First-principles data

According to PET-OMat-S (machine-learned potential), Mo₂TiNb₂ (space group I4/mmm, #139) (remark: without LO-TO splitting) has a highest Γ-point phonon frequency of 225 cm-1.

According to PBEsol, Al₄Cu₂PtIr (space group Cmm2, #35) (remark: without LO-TO splitting) has a highest Γ-point phonon frequency of 452 cm-1.

According to PBEsol, Ba2BiNbO6 (space group C2/m) (remark: without LO-TO splitting) has a highest Γ-point phonon frequency of 739 cm-1.

According to r2SCAN+U+rVV10, C2H9FeNO7P2 (space group P-1) (remark: without LO-TO splitting) has a highest Γ-point phonon frequency of 3511 cm-1.

According to PBEsol, GaInLi₂Se₄ (space group I4̄, #82) (under 1.5 GPa) (remark: without LO-TO splitting) has a highest Γ-point phonon frequency of 391 cm-1.

According to PET-OMat-S (machine-learned potential), ordered Ga₀.₇₅Al₀.₂₅N (space group R3m, #160) (+1.6% uniaxial deformation along [112̄0]) (remark: without LO-TO splitting) has a highest Γ-point phonon frequency of 748 cm-1.

According to rev-vdW-DF2, MgAl2Se4 (space group R-3m) (remark: without LO-TO splitting) has a highest Γ-point phonon frequency of 461 cm-1.

According to r²SCAN, Ti₃La₄O₁₂ (space group R3̄, #148) (+1.5% equibiaxial strain in (0001)) (remark: without LO-TO splitting) has a highest Γ-point phonon frequency of 731 cm-1.